r2SCAN+rVV10 gives LaAuS2 in Pnnm a hole effective mass along [010] of 0.65 m_e, a m_h* (∥ a) of 0.93 m_e and a hole eff. mass (c direction) of 1.1 m_e. r2SCAN meta-GGA predicts that KZnBr3·2H2O in P21/c has a hole effective mass along [010] of 3.9 m_e, an effective hole mass along a direction tilted 25° from the normal to the b–c plane of 5.0 m_e and a hole effective mass along a direction 2° from [10−1] of 21 m_e.